crystal  symmetry  functional  remark  result
infinite-layer FeSrO2  -  r2SCAN+U  -  E_hull 26 meV per atom; crystallographic density D_x 5.25 g/cm^3
AlNb3C  Pm-3m  PBEsol  without LO-TO splitting  highest phonon wavenumber at q = 0 (without LO–TO splitting) 693 cm^-1
InAg4Mg5  P4/mmm  r2SCAN  -  maximum ρλ over the transport axes 14.0 ×10⁻¹⁶ Ω m²
ZnTe  P6422  r2SCAN+rVV10  -  nearest-neighbour Zn–Te distance 2.68 angstrom